Pt5AlGe (P4/mmm) | r2SCAN | CIELAB lightness L* 83 | CIELAB a* 2 | colour coordinate C* (CIELAB) 4
MnPtFe6 (P-6m2) | TM | mean density of states in a window of roughly ±0.2 eV centred on EF 1.116 states/eV per atom | spin polarisation near the Fermi level -70.20 % | max. atomic spin moment ms 3.420 μ_B
PaH2I2 (R-3m) | r²SCAN+rVV10 | V/N 22.8 A^3/atom
monoclinic francium zirconium tungsten oxide (Fr₂ZrW₃O₁₂) (#5), zirconium monovacancy | HSE06 | transition level ε(-/0) measured from the VBM 2.05 eV | transition level ε(-/0) measured down from the CBM 2.34 eV
monoclinic Bi₃O₄Cl (#15), at the r²SCAN equilibrium geometry | QSGW with the vertex | theoretical band-gap energy 4.68 eV [measured: optical gap = 2.79 eV (powder, indirect)]
otavite (cadmium carbonate), at 6 GPa | M08-HX | theoretical Eg^dir 9.077 eV
ThBrCl (P21/m), sheet, 1 layer | rev-vdW-DF2 | mean density of states in a window of roughly ±0.2 eV centred on EF 0.478 states/eV per atom
monoclinic RbCdPO₄ (#11), T/K = 300 | r2SCAN | lattice thermal conductivity κL in the a direction 1.2 W/m-K | lattice thermal conductivity κl in the b direction 1.5 W/m-K | phonon thermal conductivity parallel to c 0.96 W/m-K
orthorhombic rubidium sodium copper fluoride (RbNaCuF₆) (#46) | r2SCAN | magnetic moment per atom 0.00 Bohr magnetons per atom
monoclinic RbAgZrTe₂S (#11) | r²SCAN+rVV10 | electron DOS effective mass 1.1 mₑ | effective density of states at the conduction band edge at 300 K 2.8e+19 per cm³ | gap to the next-higher conduction band 0.11 eV | mh 0.51 mₑ | m*_DOS,h 0.89 mₑ | VB effective density of states at 300 K 2.1e+19 per cm³
trigonal sodium copper manganese selenide (NaCuMnSe₂) (#156) | r2SCAN | hole effective mass mh* in the (001) plane 0.62 mₑ | mh* along c 20 mₑ
rhombohedral copper gallium tin oxide (CuGaSn₂O₆) (#146) | r2SCAN | V/N 11.3 A^3/atom